ReVS4 (P-3m1, #164)
functional: r2SCAN meta-GGA
remark: another spin order may be lower
magnetic moment: 1.21 μB/formula unit

Li2GaCrO4 (P2/c, #13)
functional: r2SCAN+U
net moment: 0.00 μB/formula unit

Cu2MoBr6 (C2/m)
functional: r2SCAN+rVV10
total spin moment: 0.00 μB/formula unit

MoFe7 (P-6m2, #187)
functional: r2SCAN meta-GGA
remark: doubtful: it relaxed to a cell whose proportions differ from the given one's by over 8%; another spin order may be lower
net moment m per formula unit: 17.33 Bohr magnetons

CaMnCl6 (C2)
functional: rVV10
magnetic moment: 3.00 μB per formula unit

Ni2Sb3Te (P21)
functional: r2SCAN meta-GGA
total magnetic moment: 0.00 μB/formula unit

ReGa3 (Cmcm, #63)
functional: r2SCAN meta-GGA
total magnetic moment: 0.00 μB per formula unit

CuAlSn2O6 (Pc, #7)
functional: r2SCAN+rVV10
total spin moment: 0.00 μB/formula unit